DFT results

1. PtMn3 (#221): DFT (PBE) magnetic moment per formula unit 2.14 μB